Calculated properties

In the lab, CoFe2O4 (Fd-3m) shows a saturation moment per atom of 0.529 μB (spinel, 0 K). When spinel CoFe<sub>2</sub>O<sub>4</sub> (space group Fd-3m, #227) is calculated with HSE06, the magnetic moment is 1.00 μB per atom. We ran MACE-MPA-0 (machine-learned potential) on TaTiCo3Cu (space group R3m) (+1.6% uniaxial strain along [0001]) and found that its strain energy is 2.276 meV per atom and its longitudinal stress in uniaxial tension (+) or compression (−) is 3.571 GPa. We ran Stillinger-Weber (force field) on CdHgTe<sub>3</sub>Zn (space group P3m1, #156) and found that its VRH shear modulus G is 18.20 GPa, its polycrystalline Young's modulus (Hill) is 48.31 GPa, its second-order elastic constant C<sub>11</sub> is 76.99 GPa, its second-order elastic constant C<sub>12</sub> is 35.71 GPa, its second-order elastic constant C<sub>13</sub> is 31.10 GPa and its second-order elastic constant C<sub>33</sub> is 70.66 GPa. When n-type conduction in hexagonal tungsten bronze-type AlF<sub>3</sub> is calculated with r²SCAN+SOC, the thermopower at room temperature for a doping level of 1e+18 cm⁻³ is -424 uV/K, the thermopower at room temperature for a doping level of 1e+19 cm⁻³ is -232 uV/K and the thermopower at room temperature for a doping level of 1e+20 cm⁻³ is -79 uV/K. We ran r²SCAN+rVV10 with HSE06 band edges on F on Se's site in AgAlSiSe4 (space group I-4) and found that its donor level (+1/0) above E<sub>v</sub> is 1.25 eV, its donor level (+1/0) below E<sub>c</sub> is 1.69 eV, its acceptor level (0/-1) above E<sub>v</sub> is 1.29 eV and its acceptor level (0/-1) below E<sub>c</sub> is 1.64 eV. When AgLa<sub>3</sub>S<sub>7</sub>Sn (space group P6<sub>3</sub>, #173) (600 K) is calculated with r2SCAN, the percentage ratio of third-order to harmonic forces under classical thermal sampling is 26, the percent of heat-carrying phonon scattering due to four-phonon processes is 14 and the Wigner coherence term as a percentage of total κ<sub>L</sub> is 25. We ran PBEsol on AuCoCuSn<sub>3</sub> (space group P-3m1, #164) (remark: without LO-TO splitting) and found that its highest-frequency Γ mode without LO–TO splitting is 240 1/cm. We ran r²SCAN+rVV10 on CO<sub>2</sub> (space group R-3c, #167) and found that its electron DOS mass m<sub>de</sub> is 0.70 m0, its conduction band effective density of states N<sub>c</sub> at room temperature is 1.5e+19 per cm³, its CB1–CB2 separation is 0.79 eV, its hole effective mass m<sub>h</sub>* is 8.6 m0, its m*<sub>DOS</sub>,h is 12 m0 and its valence band effective density of states N<sub>v</sub> at room temperature is 1.1e+21 per cm³. We ran r2SCAN on F<sub>6</sub>K<sub>2</sub>ScTl (space group R-3, #148) and found that its enthalpy of formation is -3.31 eV per atom. When Sc4Rh2Pt3 (space group C2/m) is calculated with r2SCAN, the enthalpy of formation is -1.09 eV per atom. When N substituting for O (N<sub>O</sub>) in α-Ga<sub>2</sub>O<sub>3</sub> (space group R-3c, #167) is calculated with HSE06, the zero-phonon line for electron capture in charge state 0 is 2.41 eV, the relaxation energy E<sub>rel</sub> (electron capture, initial charge 0) is 1.37 eV, the ⟨ħω⟩ (e⁻ capture, initial q = 0) is 57 meV, the S (Huang–Rhys, lower bound) for e⁻ capture at q = 0 is 23.9, the classical nonradiative multiphonon (NMP) barrier for electron capture in charge state 0 is 0.20 eV and the emission peak energy for radiative electron capture in charge state 0 is 1.04 eV. We ran r2SCAN on CuGe<sub>3</sub>Y (space group P2/m, #10) and found that its principal component of the electric field gradient at the yttrium site is 1.49 ×10²¹ V/m², its yttrium electric field gradient (EFG) asymmetry parameter is 0.25, its principal component of the electric field gradient at the copper site is 1.47 ×10²¹ V/m², its copper electric field gradient (EFG) asymmetry parameter is 0.56, its magnitude of e²qQ/h at the Cu site is 7.81 MHz and its highest pure quadrupole resonance frequency of copper is 4.11 MHz. We ran r2SCAN on AgAuC<sub>2</sub>Ir<sub>2</sub>Lu<sub>4</sub> (space group I4/mmm, #139) (+1.12% shear deformation between [100] and [001]) and found that its lowest zone-center optical phonon frequency (negative if imaginary) is -27.66 1/cm. When MgSe<sub>4</sub>Tm<sub>2</sub> spinel is calculated with r²SCAN+rVV10, the shear modulus is 22.1 GPa, the modulus of elasticity is 59.1 GPa, the Poisson ratio (ν) is 0.34, the volumetric mass density is 6.00 g/cm^3, the K is 61.2 GPa and the universal elastic anisotropy index is 0.64. We ran r2SCAN on O<sub>5</sub>Sb<sub>5</sub>Tb<sub>9</sub> (space group P4/n, #85) and found that its shortest Tb–O bond length is 2.20 Å and its shortest Tb–Sb bond length is 3.10 Å. We ran r²SCAN+rVV10 on Br<sub>4</sub>ClCs (space group I4<sub>1</sub>/amd, #141) and found that its electron DOS mass m<sub>de</sub> is 6.3 m0, its conduction band effective density of states N<sub>c</sub> at room temperature is 4e+20 per cm³, its CB1–CB2 separation is 0.00 eV, its hole effective mass m<sub>h</sub>* is 0.38 m0, its m*<sub>DOS</sub>,h is 5.1 m0 and its valence band effective density of states N<sub>v</sub> at room temperature is 2.9e+20 per cm³. When O<sub>8</sub>Os<sub>2</sub>Rb<sub>3</sub>Tl (space group P-3m1, #164) is calculated with r2SCAN, the n(Os 5d) per atom summed over filled states is 5.2, the occupied Os 5d band center relative to the valence band maximum is -5.99 eV, the n(O 2p) per atom summed over filled states is 4.9 and the occupied O 2p band center relative to the valence band maximum is -4.57 eV. As measured, LaSi2 (I41/amd) has a resistivity of 236 μΩ cm (293 K). When α-ThSi2-type LaSi<sub>2</sub> is calculated with r2SCAN, the intrinsic resistivity at 300 K is 23.0 micro-ohm cm. When Al<sub>3</sub>CuTi<sub>2</sub> (space group P6<sub>3</sub>/mmc, #194) (+3.6% shear deformation between [11-20] and [0001]) is calculated with r2SCAN (remark: doubtful), the strain energy is 5.406 meV per atom and the σ<sub>shear</sub> is 3.175 GPa. We ran LDA on Cd<sub>2</sub>MgSSe<sub>2</sub> (space group P-3m1, #164) and found that its cell volume per atom is 20.0 A^3/atom. When Ba2Pd5As4 (space group Fmmm) is calculated with r2SCAN, the mean net atomic charge of Ba from Bader analysis is 1.35 e, the mean net atomic charge of Pd from Bader analysis is -0.28 e and the mean net atomic charge of As from Bader analysis is -0.32 e. We ran HSE06 on interstitial P in Ga3AlP4 (space group P-43m) and found that its donor level (+1/0) above E<sub>v</sub> is 1.25 eV, its donor level (+1/0) below E<sub>c</sub> is 1.04 eV, its acceptor level (0/-1) above E<sub>v</sub> is 1.28 eV and its acceptor level (0/-1) below E<sub>c</sub> is 1.01 eV. We ran r2SCAN on TlBaSrYCu2O7 (space group Pm) and found that its VB1–VB2 splitting in the spin channel of the VBM is 0.12 eV. When Bi<sub>2</sub>CaCs<sub>2</sub>Sr (space group P-4m2, #115) is calculated with r²SCAN+rVV10, the electron effective mass m* is 0.20 m0. We ran r²SCAN+rVV10 on Pmmn Cu3Al(100) on P21/c HfO2(10-1) and found that its shortest film–substrate distance is 1.83 Å and its interfacial dipole is 1.17 eV. We ran r2SCAN on CNZr<sub>2</sub> (space group P4/mmm, #123) and found that its intrinsic resistivity at 300 K is 14.0 micro-ohm cm. When Pd<sub>6</sub>TiZn<sub>5</sub> (space group P2/m, #10) is calculated with r2SCAN, the bulk modulus K is 163 GPa. When Ta4NbW (space group P4/mmm) is calculated with r2SCAN, the N(E<sub>F</sub>) including spin-orbit coupling is 1.06 per eV per atom and the cohesive energy including spin-orbit coupling is 7.37 eV per atom. When silver jarosite (AgFe<sub>3</sub>H<sub>6</sub>O<sub>14</sub>S<sub>2</sub>) is calculated with r²SCAN+U, the electron DOS mass m<sub>de</sub> is 21 m0, the conduction band effective density of states N<sub>c</sub> at room temperature is 2.4e+21 per cm³, the CB1–CB2 separation within the CBM spin channel is 0.00 eV, the hole effective mass m<sub>h</sub>* is 17 m0, the m*<sub>DOS</sub>,h is 17 m0 and the valence band effective density of states N<sub>v</sub> at room temperature is 1.7e+21 per cm³. We ran r2SCAN on Ba2LuRuO6 (space group Fm-3m) and found that its mean Ru spin magnetic moment including the spin polarization it induces is 2.89 μB. We ran r2SCAN on Co<sub>5</sub>Ir<sub>4</sub>Rh (space group P-1, #2) and found that its N(E<sub>F</sub>) including spin-orbit coupling is 0.81 per eV per atom and its cohesive energy including spin-orbit coupling is 5.34 eV per atom. When AuBr<sub>7</sub>Rb<sub>4</sub> (space group C2/m, #12) is calculated with r²SCAN+rVV10, the ε<sub>2</sub>^inter(0.5 eV) is 0.30, the ε<sub>2</sub>^inter(0.75 eV) is 0.05, the ε<sub>2</sub>^inter(1 eV) is 0.02, the ε<sub>2</sub>^inter(1.25 eV) is 0.03, the ε<sub>2</sub>^inter(1.5 eV) is 0.27 and the ε<sub>2</sub>^inter(2 eV) is 0.50.